First-principles data

crystal	symmetry	method	result
ZrTeS4	C2/m	rVV10	cell volume V (Z = 2) 290.7 Å³
chalcostibite copper antimony disulfide	-	r²SCAN+D3(BJ)-ATM	cell volume V (16 atoms) 329.0 Å³
Li3Co5O8	R-3m	r²SCAN+U	cell volume V (hexagonal axes) 421.4 Å³; number of atoms in the cell 48; volume per atom 8.780 Å³
DyRuB4	Cmmm	GGA-PBE	cell volume V 243.8 Å³; number of atoms in the cell 24; volume per atom 10.16 Å³
Sc2PBi	P63/mmc	r²SCAN+SOC	cell volume V (8 atoms) 180.6 Å³
Hf2N2Se	Immm	WC	cell volume V 171.7 Å³; number of formula units Z 2
GeTi2SiSb2	P-4m2	WC	cell volume V 110.0 Å³; number of formula units Z 1
Co2B	P6222	r²SCAN	cell volume V 154.6 Å³; number of formula units Z 6
HfZrS2Te2	P-3m1	DFT-LDA	cell volume V 144.2 Å³; number of formula units Z 1; volume per atom 24.04 Å³
CsKAgNbS4	I-4	r²SCAN+rVV10	cell volume V (16 atoms) 469.1 Å³
1T-hafnium disulfide	-	SevenNet-l3i5+D3(BJ) (machine-learned potential)	cell volume V (3 atoms) 64.95 Å³
rock-salt silver bromide	-	PBE+D3(BJ)+SOC	cell volume V (Z = 4) 187.9 Å³
Ti5Sn3N	P6_3/mcm	r²SCAN	cell volume V 301.1 Å³; number of atoms in the cell 18
Mg4NiO5	R-3m	r²SCAN+U	cell volume V (hexagonal axes) 277.8 Å³; number of atoms in the cell 30
Hf3RhIr2Al3	P-62m	r²SCAN	cell volume V 152.1 Å³; number of formula units Z 1
LaCr3As3	P63/mmc	r²SCAN+rVV10	cell volume V 295.8 Å³; number of formula units Z 2
CuPt3O6	Cmmm	r²SCAN	cell volume V 223.6 Å³; number of formula units Z 2
CO2	C2	MACE-MPA-0 (machine-learned potential)	cell volume V 232.0 Å³; number of formula units Z 8
KScIn2Br6	R3	PET-OMat-S (machine-learned potential)	cell volume V (hexagonal axes, Z = 3) 1135 Å³
antiperovskite Fe3RhN	Pm-3m	r²SCAN	cell volume V (Z = 1) 56.50 Å³
Heusler LiNi2Ge	Fm-3m	r²SCAN	cell volume V (16 atoms) 177.3 Å³; volume per atom 11.08 Å³
NaIn3P2S2	P-4m2	HSE	cell volume V 211.2 Å³; number of atoms in the cell 8; volume per atom 26.40 Å³
Zr5FePt3	P6_3/mcm	r²SCAN	cell volume V (18 atoms) 336.6 Å³
NaBa2AgTe2F2	P-4m2	HSE	cell volume V (Z = 1) 210.1 Å³